With r²SCAN+rVV10, we obtain for CuMoP₂Se₆ in C2/c a unit cell volume (40 atoms) of 912.1 Å³ and a volume per atom of 22.80 Å³.
With DFT (PBEsol), we obtain for BeSe₂Zn in Cm a unit-cell volume (Z = 4) of 312.1 Å³.
With r2SCAN meta-GGA, we obtain for CrFe₂Pd₄ in C2/m a conventional cell volume (56 atoms) of 794.1 Å³.
Calculations on Ag2CdSiTe4 in Ama2 with DFT (PBEsol) (remark: doubtful: it relaxed to a cell whose proportions differ from the given one's by over 8%) yield a cell volume V (32 atoms) of 982.6 Å³.
Calculations on AuIn in Pnma with r2SCAN meta-GGA yield a volume of the conventional unit cell (Z = 4) of 170.3 Å³.
With DFT (PBE), we obtain for Ag2CdIn in Pmm2 a cell volume of 80.78 Å³, a number of atoms in the cell of 4 and a volume per atom of 20.20 Å³.
With HSE06 hybrid DFT, we obtain for MgRhCuIn in Pmmm a conventional cell volume (4 atoms) of 63.19 Å³ and a volume per atom of 15.80 Å³.
Calculations on BaCu₂Ni in R-3m with mBEEF yield a unit cell volume (hexagonal axes, Z = 3) of 249.0 Å³ and a volume per atom of 20.75 Å³.
With HSE06 hybrid DFT, we obtain for Au₄Ni in I4/m a volume of the unit cell (10 atoms) of 161.7 Å³ and a volume per atom of 16.17 Å³.
Calculations on Nb in Pm-3n with SevenNet-l3i5 (machine-learned potential) yield a volume of the conventional unit cell of 150.6 Å³, a number of atoms in the cell of 8 and a volume per atom of 18.83 Å³.
Calculations on CrCuF₆ in P-31c with r²SCAN+U yield a volume of the conventional unit cell (16 atoms) of 170.1 Å³ and a volume per atom of 10.63 Å³.
With r2SCAN meta-GGA, we obtain for BeZr2O5 in P21/c a unit cell volume (Z = 4) of 348.8 Å³ and a volume per atom of 10.90 Å³.